ZrN (100)/ML SnS2
functional: r2SCAN+rVV10
remark: the sheet didn't stay whole
work per unit area to rigidly separate the interface: 2.54 J/m2
interface distance d: 2.58 Å
contact work function: 2.16 eV
vacuum level shift on adding the 2D layer: 2.90 eV